First-principles data

Q: What does r²SCAN give for monoclinic CaF5Ru (No. 15)?
A: The effective mass of electrons along the crystallographic b axis is 31 m_0.